First-principles data

According to r2SCAN+rVV10 shifted to the HSE06 gap, Hg₃RbBr₇ in C2/m has an onset of direct absorption at 1 per μm of 3.02 eV, a calculated onset above band gap of 0.28 eV, an onset of direct absorption at 10 per μm of 3.73 eV, a direct absorption at 589 nm of 0.00 per μm and an efficiency of an ideal solar cell 0.5 μm thick by direct absorption of 4.3 %.
At the r2SCAN+rVV10 shifted to the HSE06 gap level, C₂₀H₁₅BrN₂OS in P1̄ shows an onset of direct absorption at 1 per μm of 3.51 eV, a calculated onset above band gap of 0.02 eV, an onset of direct absorption at 10 per μm of 3.79 eV, a direct absorption at 589 nm of 0.00 per μm and an efficiency of an ideal solar cell 0.5 μm thick by direct absorption of 1.2 %.